{"formula": "Cs3LiTe6U2", "sg": "C2/m", "xc": "r2SCAN+rVV10", "E_hull [meV per atom]": 27, "crystal binding energy relative to isolated atoms [eV/atom]": 3.78, "DOS at EF [per eV per atom]": 0.21, "unrenormalized Sommerfeld coefficient γ0 [mJ/(mol K²)]": 5.9, "ρ [g/cm3]": 5.81, "ΔEf with SOC [eV/atom]": -1.212}
{"formula": "Ga4In2Sr3", "sg": "C2/m", "xc": "r2SCAN", "E_hull [meV per atom]": 51, "crystal binding energy relative to isolated atoms [eV/atom]": 2.95, "DOS at EF [per eV per atom]": 0.42, "unrenormalized Sommerfeld coefficient γ0 [mJ/(mol K²)]": 8.91, "ρ [g/cm3]": 5.07}
{"formula": "AuNi2Y2", "sg": "P4/mbm", "xc": "r2SCAN", "E_hull [meV per atom]": 60, "crystal binding energy relative to isolated atoms [eV/atom]": 4.74, "DOS at EF [per eV per atom]": 0.73, "unrenormalized Sommerfeld coefficient γ0 [mJ/(mol K²)]": 8.55, "ρ [g/cm3]": 8.70, "ΔEf with SOC [eV/atom]": -0.556}
{"formula": "La3Pd12Sn", "sg": "P4/mmm", "xc": "r2SCAN", "E_hull [meV per atom]": 13, "crystal binding energy relative to isolated atoms [eV/atom]": 4.74, "DOS at EF [per eV per atom]": 0.23, "unrenormalized Sommerfeld coefficient γ0 [mJ/(mol K²)]": 8.5, "ρ [g/cm3]": 10.49, "ΔEf with SOC [eV/atom]": -0.723}